{"formula": "LaRhGe", "sg": "C2/m", "case": "(001) surface, 10.4 Å film", "xc": "HSE06", "electron work function [eV]": 2.5}
{"formula": "L12 Cu3Au", "sg": "Pm-3m", "case": "(110) surface", "xc": "r2SCAN", "electron work function [eV]": 4.6}